According to r²SCAN + spin-orbit coupling, p-type carriers in Sr2Ag2ZrS5 [C2/m] (remark: The undoped crystal's own electrons and holes change the coefficient by 10 μV/K or more up to 10¹⁸ per cm³ at 600 K and up to 10¹⁹ at 900 K, and the second set's often at heavier doping and lower temperature too. Those values, of which some even have their sign reversed, hang on the gap, and on giving electrons and holes the same relaxation time. r2SCAN usually makes a gap too narrow. HSE06 gives these bands a gap of 1.16 eV) has a Seebeck coefficient at 900 K and a carrier concentration of 1e+19 cm⁻³ of 334 uV/K, a Seebeck coefficient at 900 K and a carrier concentration of 1e+20 cm⁻³ of 237 uV/K and a Seebeck coefficient at 900 K and a carrier concentration of 1e+21 cm⁻³ of 104 uV/K.
At the r2SCAN level, La3LuLi4O4 [I4mm] (remark: without LO-TO splitting) shows a highest-frequency Γ mode without LO–TO splitting of 534 cm⁻¹.
According to PET-OMat-S (machine-learned potential), WFe2Ni5 [I4/mmm] has a V/N of 11.6 A^3/atom.
At the r2SCAN level, AgOs(PO4)2 [C2/m] shows a convex hull distance ΔE_hull of 26 meV per atom, a cohesive energy of the solid of 5.05 eV per atom, a D_calc of 5.04 g/cm³ and a ΔHf (incl. SOC) of -1.678 eV per atom.